CuAu-ordered InGaP2 (P-4m2), P vacancy (V(P)) by DD-RSH-CAM -> ZPL (h⁺ capture at q = 0) 1.26 eV, lattice reorganization energy λ (h⁺ capture, initial q = 0) 0.37 eV, average phonon energy for hole capture in charge state 0 20 meV, lower-bound estimate of the Huang–Rhys parameter S for hole trapping in charge state 0 18.4, classical barrier for nonradiative hole capture in charge state 0 0.52 eV, PL peak position for radiative hole capture by the 0 charge state 0.88 eV
Y2SnGe2 (Cmmm) by r²SCAN -> nearest-neighbour Ge–Ge distance 2.55 Å, minimum tin–germanium bond distance d_min 2.84 Å, minimum yttrium–germanium bond distance d_min 2.97 Å
amorphous In11Se89 by r2SCAN+rVV10 (remark: a learned potential made the glass) -> harmonic phonon specific heat at 500 K 0.296 J/(g K), harmonic phonon specific heat at 600 K 0.297 J/(g K)
cubic NbO(110) on orthorhombic InOF(101) by r2SCAN+rVV10 -> shortest interatomic distance across the interface 1.98 Å, interfacial dipole energy -1.98 eV
2H-silver aluminum oxide(20-21) slab by r²SCAN (remark: may be polar) -> surface energy per unit area 1.27 J m⁻²
La3Pd8Zn3 (C2/m) by r²SCAN -> real part of the dielectric function at 633 nm -0.22, imaginary part of the dielectric function at 633 nm 17
Rb2Mn3S4 (Ibam) by r²SCAN -> mass density 3.47 g/cm³, energy above the lowest-energy combination of other phases -75 meV atom⁻¹, cohesive energy Ec 3.87 eV/atom; vs expt.: density = 3.37 g/cm³ (orthorhombic, Cs2Mn3S4 type, single crystal, pycnometry)
BaZnS2 (Pnma), free holes by r2SCAN + SOC -> thermoelectric power (TEP) at 300 K with doping of 1e+18 per cubic centimetre 526 uV/K, thermoelectric power (TEP) at 300 K with doping of 1e+19 per cubic centimetre 330 uV/K, thermoelectric power (TEP) at 300 K with doping of 1e+20 per cubic centimetre 152 uV/K, thermoelectric power (TEP) at 300 K with doping of 1e+21 per cubic centimetre 40 uV/K
MnFe2Si (Fm-3m), +3.6% shear strain between [110] and [001] by v2-sregTM -> D(E) averaged from about 0.2 eV below to about 0.2 eV above EF 0.973 states/eV per atom, average Fermi velocity 1.322 10⁵ m/s, spin polarization near the Fermi level 99.03 %, largest single-site spin moment (m_max) 2.413 μB
C7H7ClCoN2O4 (C2/c) by r2SCAN+rVV10 -> formation energy relative to the convex hull 206 meV atom⁻¹, cohesive energy Ec 4.93 eV/atom, mass density 2.08 g/cm³
PdGe3Te4 (Imm2) by r2SCAN+rVV10 -> real part of the dielectric function at 633 nm -20, imaginary part of the dielectric function at 633 nm 31
Hf2TiSiC4 (P3m1) by SCAN+rVV10 -> mean atomic volume 13.6 Å³/atom
K3Rh3NpS8 (R-3m) by r²SCAN -> effective hole mass parallel to the ab plane 7.0 m_e, hole mass parallel to the c-axis 21 m_e
Ti3IrS8 (R-3m) by r2SCAN+rVV10 -> Ti-3d N(EF) per eV per Ti atom 0.24, Ir-5d N(EF) per eV per Ir atom 1.12, S-3p N(EF) per eV per S atom 0.46
La3Ag2Al (P4/mmm) by r²SCAN -> E_f -0.31 eV/atom
Fr2SiS3 (C2/m) by r2SCAN+rVV10 -> formation energy relative to the convex hull 0.0 meV atom⁻¹, mass density 4.64 g/cm³, DFT+SOC formation energy -1.308 eV/atom
MgV2Br6 (C2/m), on the lattice of MgV2Cl6 by r2SCAN+D3(BJ) -> softest optical mode frequency at q = 0 (negative if unstable) 68.26 1/cm
As4Se2S3 (C2/c), -2.4% uniaxial strain along [100] by HSE06+D3(BJ) -> electron band mass 0.52 m_e
Mg3HgTe4 (P-43m) by r2SCAN+rVV10 -> mean on-site force constant Φii of Mg 81 N/m, mean on-site force constant Φii of Hg 62 N/m, mean on-site force constant Φii of Te 96 N/m
YWN3(001) slab (C2/c), outermost layer N, subsurface 2 N by r²SCAN -> energy of occupied surface states above the valence band maximum 0.53 eV, onset of empty surface states below the bulk CB edge 0.14 eV, isotropic surface stress f (tensile positive) 4.2 N/m
Zn2SnSiN4 (I-4) by r²SCAN -> powder d_eff 4.97 pm/V, d_max for E(2ω) ∥ E(ω) 6.79 pm/V, Miller's delta 0.048 pm/V
Y4AgGa12 (Im-3m) by r²SCAN -> Y-4d N(EF) per eV per Y atom 0.46, Ag-4d N(EF) per eV per Ag atom 0.072, Ga-4s N(EF) per eV per Ga atom 0.079, Ga-4p N(EF) per eV per Ga atom 0.22
K2CdCrCl6 (P21/c) by r2SCAN+U+rVV10 -> minimum chromium–chlorine bond distance d_min 2.41 Å, minimum cadmium–chlorine bond distance d_min 2.50 Å, minimum potassium–chlorine bond distance d_min 3.10 Å
rhombohedral barium titanium oxide by HSE -> calculated smallest valence-to-conduction band separation at the same k-point 4.33 eV; vs expt.: BaTiO3 (P4mm): smallest direct gap = 3.05 eV (298 K, optical absorption)
HfTiSi2As2 (P4mm) by r²SCAN -> electronic density of states N(EF) with SO coupling 0.32 per eV per atom
a-Al50N50, Au substituting for Al (Au(Al)), mean over sites by HSE (remark: this method failed its lab check in oxides; a learned potential made the glass; only 3 of 6 sites gave a value) -> effective electron–electron correlation energy U (charge state 0) 0.92 eV
Nb8RuAl3C4 (Imm2), neutral C vacancy (site 2 of 2), 32-atom cell, from the pure elements by GGA-PBEsol -> formation energy E_f 2.71 eV
Sr4BiNTe (I4mm), free holes by HSE06 + SOC -> peak τ-scaled power factor σS²/τ at 300 K under the constraint abs(S) ≥ 100 μV K⁻¹ 2.9 ×10¹⁰ W/(m K² s), peak τ-scaled power factor σS²/τ at 600 K under the constraint abs(S) ≥ 100 μV K⁻¹ 12 ×10¹⁰ W/(m K² s)
CsNaPdH2 (I4mm) by GGA-PBEsol -> softest optical mode frequency at q = 0 (negative if unstable) 10.45 1/cm
ScZr3O (Pm-3m) by r²SCAN -> crystal elongation from the Wulff construction 1, degree of flatness of the equilibrium particle shape 1, relative area of the most exposed facet family in the Wulff construction 49 %, weighted surface energy of the Wulff shape 1.52 J m⁻², 5 nm particle formation energy -0.920 eV/atom, degree of sphericity of the equilibrium crystal habit 0.93
2H-WSe2 (P63/mmc), N on Se's site next to P on Se's site by HSE -> transition level ε(0/-1) measured from the VBM 0.38 eV, transition level ε(0/-1) measured down from the CBM 1.07 eV
chalcopyrite CuAlS2 (I-42d) by r²SCAN -> bulk modulus 88 GPa; vs expt.: bulk modulus = 94 GPa (chalcopyrite)